First-principles data

vanadium oxytrifluoride in P2₁/c | r²SCAN | CBM shift per unit temperature at 300 K excluding lattice expansion: -0.58 meV/K | conduction band edge shift due to zero-point motion in a fixed cell: -508 meV | CB edge energy shift ΔEc at 300 K excluding lattice expansion: -639 meV
RhAsS in Pca2₁ | r²SCAN | VBM shift per unit temperature at 300 K excluding lattice expansion: 0.20 meV/K | zero-point renormalization of the valence band maximum at fixed lattice parameters: 41 meV | VB edge energy shift ΔEv at 300 K excluding lattice expansion: 78 meV
rutile GeO2 in P42/mnm | r²SCAN | VBM shift per unit temperature at 300 K excluding lattice expansion: 0.17 meV/K | zero-point renormalization of the valence band maximum at fixed lattice parameters: 227 meV | VB edge energy shift ΔEv at 300 K excluding lattice expansion: 248 meV
ordered Hg₀.₂₅Cd₀.₇₅Te in P4̄m2 | r²SCAN | CBM shift per unit temperature at 300 K excluding lattice expansion: 0.00 meV/K | conduction band edge shift due to zero-point motion in a fixed cell: -9 meV | CB edge energy shift ΔEc at 300 K excluding lattice expansion: -7 meV
Ca2ZnN2 in I4/mmm | r²SCAN | CBM shift per unit temperature at 300 K excluding lattice expansion: -0.18 meV/K | conduction band edge shift due to zero-point motion in a fixed cell: -120 meV | CB edge energy shift ΔEc at 300 K excluding lattice expansion: -148 meV
Tl₂SiSe₃ in P1̄ | r²SCAN | CBM shift per unit temperature at 300 K excluding lattice expansion: -0.32 meV/K | conduction band edge shift due to zero-point motion in a fixed cell: -47 meV | CB edge energy shift ΔEc at 300 K excluding lattice expansion: -123 meV
rock-salt CdS in Fm-3m | r²SCAN | VBM shift per unit temperature at 300 K excluding lattice expansion: 0.14 meV/K | zero-point renormalization of the valence band maximum at fixed lattice parameters: 56 meV | VB edge energy shift ΔEv at 300 K excluding lattice expansion: 79 meV
wurtz-stannite Cu₂CdSiSe₄ | r²SCAN | VBM shift per unit temperature at 300 K excluding lattice expansion: -0.01 meV/K | zero-point renormalization of the valence band maximum at fixed lattice parameters: 16 meV | VB edge energy shift ΔEv at 300 K excluding lattice expansion: 10 meV